First-principles data

Within evGW0 from PBE, SrOsCdH6 (strontium osmium cadmium hydride) in No. 216 is found to have a least direct gap by evGW0 of 4.05 eV.

hexagonal Li3P in No. 194 ((0001) plane strained biaxially by +2%) was studied in PBEsol+D3 (remark: without LO-TO splitting), where its top optical phonon equals 507 cm-1.